First-principles data

Calculations on NaB7C2 (P4/mmm) (partner: Ag(111)) with r2SCAN+rVV10 yield a DFT (r2SCAN+rVV10) work of adhesion to the silver (111) surface of 1.62 J/m², an adhesion-to-cohesion ratio for contact with silver (111) at the r²SCAN-rVV10 level of 0.69 and an interface energy with Ag(111) (r2SCAN+rVV10) of 1.53 J/m².